According to r²SCAN, Cs2SiF6 (Fm-3m) has a unit cell volume of 701.6 Å³ and a number of formula units Z of 4.
According to r2SCAN+rVV10, Al2GeSb2SiO12 (Cmm2) has a cell volume V (36 atoms) of 343.4 Å³.
At the HSE level, Cu5Ag (F-43m) shows a unit cell volume of 322.3 Å³ and a number of formula units Z of 4.
At the PBE+U level, Ba2CrAsO6 (Fm-3m) shows a volume of the conventional unit cell of 505.6 Å³, a number of formula units Z of 4 and a volume per atom of 12.64 Å³.
According to HSE06+D3, Mg3Fe2O4(OH)4 (P-3m1) has a unit cell volume of 154.9 Å³, a number of formula units Z of 1 and a volume per atom of 9.110 Å³.
At the SevenNet-l3i5 (machine-learned potential) level, AgGa4AlSe8 (P-42m) shows a cell volume V (14 atoms) of 361.7 Å³.
According to PBE+D3(BJ), In2AlGaAsSb3 (Amm2) has a unit-cell volume of 489.4 Å³ and a number of formula units Z of 2.
According to r²SCAN, HfPtAu2 (Pmmn) has a conventional cell volume (8 atoms) of 139.0 Å³ and a volume per atom of 17.37 Å³.
At the r²SCAN level, CsTiVF6 (Imma) shows a volume of the unit cell (Z = 4) of 588.2 Å³ and a volume per atom of 16.34 Å³.
According to r2SCAN+D3(BJ)-ATM, CrVO4-type InVO4 has a cell volume (24 atoms) of 322.3 Å³.
According to rVV10, InAlS3 (Cmc2_1) has a unit cell volume of 459.0 Å³ and a number of formula units Z of 4.
At the PET-MAD-S 1.6 (machine-learned potential) level, Ba2ZrTiO6 (Pmm2) shows a cell volume V of 139.6 Å³ and a number of atoms in the cell of 10.
At the GGA-PBEsol level, NaNbO3 (P4mm) shows a cell volume V of 61.74 Å³ and a number of atoms in the cell of 5.
At the SevenNet-0 (machine-learned potential) level, LaBiO2Te (P21/m) shows a conventional cell volume (10 atoms) of 232.6 Å³.
According to vdW-DF-cx, rhombohedral Bi2Se3 has a unit cell volume (hexagonal axes, Z = 3) of 424.2 Å³.
At the HSE level, Ta4Os2NiPdSn4 (I-4) shows a cell volume V (24 atoms) of 462.4 Å³.
According to OFR2, V12Cr2FeRu (I4/mmm) has a unit cell volume of 400.1 Å³, a number of atoms in the cell of 32 and a volume per atom of 12.50 Å³.
At the r2SCAN+U level, Na4Cu2TiGeO8 (P-1) shows a unit cell volume of 167.0 Å³ and a number of atoms in the cell of 16.
At the AM05 level, IrS2 (Pnma) shows a conventional cell volume (Z = 8) of 394.3 Å³ and a volume per atom of 16.43 Å³.
According to r2SCAN+rVV10, Er2AsBr2 (P-3m1) has a unit cell volume of 134.7 Å³ and a number of atoms in the cell of 5.
According to HSE, TiMo2B4 (Immm) has a unit cell volume (Z = 2) of 131.3 Å³ and a volume per atom of 9.375 Å³.
According to SevenNet-0 (machine-learned potential), CoVO4 (Cmcm) has a unit cell volume (Z = 4) of 269.9 Å³ and a volume per atom of 11.24 Å³.
According to HSE, Pb4Ir2Pt2C3N (Fmmm) has a unit cell volume (48 atoms) of 910.3 Å³ and a volume per atom of 18.96 Å³.
At the LDA level, Ga2AlAs3 (P3m1) shows a volume of the unit cell (12 atoms) of 268.1 Å³.
According to GGA-PBEsol, Pd3PtGe2Ga2 (Pm) has a cell volume (Z = 1) of 125.0 Å³ and a volume per atom of 15.62 Å³.
According to GGA-PBEsol, KCaPbNbO6 (F-43m) has a volume of the conventional unit cell (Z = 4) of 547.9 Å³.
At the r²SCAN level, Na4HF3 (Pm-3m) shows a cell volume V (Z = 1) of 99.29 Å³ and a volume per atom of 12.41 Å³.
At the GGA-PBE level, TiAl (R-3m) shows a unit cell volume (hexagonal axes) of 100.8 Å³ and a number of formula units Z of 3.
According to r²SCAN, KNaSnSi3As6 (P-1) has a unit cell volume of 1238 Å³ and a number of formula units Z of 4.
At the r²SCAN level, Y4AuZn (P4/mmm) shows a cell volume of 161.3 Å³ and a number of formula units Z of 1.
At the PBE+D3(BJ) level, TiS2 (P-3m1) shows a volume of the conventional unit cell (3 atoms) of 53.75 Å³.
At the r²SCAN level, K6Ba2Pt15 (R-3m) shows a unit cell volume (hexagonal axes) of 1446 Å³, a number of formula units Z of 3 and a volume per atom of 20.95 Å³.